Computed values

With r2SCAN+rVV10, we obtain for bilayer CuTeBr (remark: this method failed a lab check: normal stiffness) a normal stiffness of 67.3 GPa/nm. With r2SCAN+rVV10, we obtain for bilayer Nb2PdSe6 a normal stiffness of 62.7 GPa/nm, a tangential stiffness of 22.1 GPa/nm and a vertical distance between the layers' facing surface atoms of 2.362 Å. With r2SCAN+rVV10, we obtain for bilayer MgB2Se6 a normal stiffness of 47.8 GPa/nm, a tangential stiffness of 8.1 GPa/nm and a vertical distance between the layers' facing surface atoms of 2.422 Å.